1. NaSi2N3 [Cmc2_1]: r2SCAN meta-GGA net magnetic moment 0.00 μB/formula unit
2. Nb8B8O31S [Cm]: r2SCANh net magnetic moment 0.00 μB/formula unit
3. Zn2TiON2 [P6_3mc]: r2SCAN meta-GGA net magnetic moment 0.00 μB/formula unit
4. Ti6V2FePt3N3 [C2/m]: DFT (PBEsol) (remark: doubtful: it relaxed to a cell whose proportions differ from the given one's by over 8%; another spin order may be lower) net magnetic moment 2.11 μB/formula unit
5. La2IrSi [Pmn2_1]: r2SCAN meta-GGA net magnetic moment 0.00 μB/formula unit
6. CaCuO2 [P4/mmm]: r2SCAN meta-GGA net magnetic moment 0.00 μB/formula unit
7. Cs3As7 [Cmc2_1]: r2SCAN meta-GGA net magnetic moment 0.00 μB/formula unit
8. CsTbS2 [P6_3/mmc]: r2SCAN meta-GGA (remark: 4f moments left out) net magnetic moment 0.00 μB/formula unit
9. Cs7In7Al2S16 [P1]: r2SCAN+rVV10 net magnetic moment 0.00 μB/formula unit
10. Zr6FeIn2 [P-62m]: r2SCAN meta-GGA net magnetic moment 0.00 μB/formula unit
11. AuSi [Cmcm]: r2SCAN meta-GGA net magnetic moment 0.00 μB/formula unit
12. Nd7B8C8Te2SeS2 [P1]: r2SCAN+rVV10 (remark: 4f moments left out) net magnetic moment 0.00 μB/formula unit
13. Co3ZnSi2 [P4/mmm]: r2SCAN meta-GGA net magnetic moment 1.76 μB/formula unit
14. CeGaO3 [Pnma]: r2SCAN+U (remark: the magnetic order is undecided) net magnetic moment 1.0 μB/formula unit
15. CaGeTe2 [Pm]: r2SCAN+rVV10 net magnetic moment 0.00 μB/formula unit
16. V2Co3Al [P4/mmm]: v2-sregTM (remark: another spin order may be lower) net magnetic moment 4.12 μB/formula unit